DFT results

MgAg3 (space group Cmmm) / DFT-PBE / cell volume (8 atoms) 145.1 Å³ / volume per atom 18.14 Å³
wolframite-type magnesium molybdate / r²SCAN+U / cell volume 130.6 Å³ / number of atoms in the cell 12 / volume per atom 10.88 Å³
α-strontium pyrovanadate (space group P-1, #2) / DFT-r2SCAN / cell volume (44 atoms) 639.8 Å³ / volume per atom 14.54 Å³
KBiTi2O6 (space group Fm-3m) / PBE+SOC / cell volume (Z = 4) 484.7 Å³
ScTiFeRe3 (space group R3m, #160) / DFT-r2SCAN / cell volume (hexagonal axes) 287.9 Å³ / number of atoms in the cell 18
VZn5 (space group Cmmm, #65) / DFT-PBEsol / cell volume 162.6 Å³ / number of atoms in the cell 12
Sc4Co7Ge6 (space group Im-3m, #229) / DFT-r2SCAN / cell volume 475.7 Å³ / number of atoms in the cell 34
MgRh3Ga2 (space group P4/mmm, #123) / DFT-r2SCAN / cell volume 83.22 Å³ / number of atoms in the cell 6 / volume per atom 13.87 Å³
rhombohedral germanium monotelluride / PET-OMAD-S (machine-learned potential) / cell volume (hexagonal axes) 156.5 Å³ / number of formula units Z 3
Ge3SSeTe (space group P3m1) / SevenNet-0 (machine-learned potential) / cell volume 151.2 Å³ / number of formula units Z 1
Sr3H2(BH4)2F2 (space group Cc) / DFT-r2SCAN / cell volume (Z = 4) 745.3 Å³ / volume per atom 10.96 Å³
Mo2Nb2CN3 (space group Pmm2, #25) / vdW-DF-cx / cell volume 83.58 Å³ / number of formula units Z 1 / volume per atom 10.45 Å³
InBAl2N4 (space group P3m1, #156) / PET-MAD-S 1.6 (machine-learned potential) / cell volume (Z = 1) 84.47 Å³
Fr2NbBr6 (space group Fm-3m) / PET-MAD-S 1.6 (machine-learned potential) / cell volume 1285 Å³ / number of atoms in the cell 36
Ta2Mn (space group P21/m) / MACE-MPA-0 (machine-learned potential) / cell volume (Z = 2) 95.37 Å³ / volume per atom 15.90 Å³
copper aluminate (space group Fd-3m, #227) / DFT-r2SCAN / cell volume (Z = 8) 525.9 Å³
RbNaCu2F8 (space group I-4, #82) / DFT-r2SCAN / cell volume (24 atoms) 324.7 Å³
Tl2CdIn3F12 (space group R-3m, #166) / DFT-r2SCAN / cell volume (hexagonal axes) 1073 Å³ / number of atoms in the cell 54
magnesium telluride (space group R3m, #160) / PBEsol+D3(BJ) / cell volume (hexagonal axes, Z = 9) 590.4 Å³
CoPb2I6 (space group C2/m, #12) / rVV10 / cell volume 709.4 Å³ / number of formula units Z 2 / volume per atom 39.41 Å³
RbBeSb (space group P63/mmc) / DFT-r2SCAN / cell volume 191.9 Å³ / number of formula units Z 2
Ca4TiSiO8 (space group Cmmm) / DFT-HSE06 / cell volume 319.5 Å³ / number of atoms in the cell 28 / volume per atom 11.41 Å³
Y3Pd4Zn7 (space group C2/m, #12) / DFT-r2SCAN / cell volume (Z = 2) 494.8 Å³
Co5PtNi4 (space group P3m1, #156) / EAM (force field) / cell volume 114.0 Å³ / number of formula units Z 1
AuCu2I3 (space group P3m1) / DFT-PBEsol / cell volume 343.4 Å³ / number of atoms in the cell 12 / volume per atom 28.61 Å³
SrAg2Al (space group Pnma, #62) / DFT-r2SCAN / cell volume 367.7 Å³ / number of atoms in the cell 16
Ce11O20 (space group P-1) / r²SCAN+U / cell volume (Z = 1) 459.1 Å³ / volume per atom 14.81 Å³
TaW3CN3 (space group Pmm2, #25) / DFT-r2SCAN / cell volume 82.96 Å³ / number of atoms in the cell 8
CsRbAu2O2 (space group Immm) / r²SCAN+D3(BJ)-ATM / cell volume 603.3 Å³ / number of formula units Z 4
ordered MgS0.5Se0.5 (space group P3m1, #156) / DFT-PBE / cell volume 199.3 Å³ / number of atoms in the cell 8
LaGa6AlN8 (space group P-42m, #111) / WC / cell volume 199.5 Å³ / number of formula units Z 1
MgCdAl2In2S8 (space group Imm2, #44) / DFT-PBE / cell volume (28 atoms) 600.8 Å³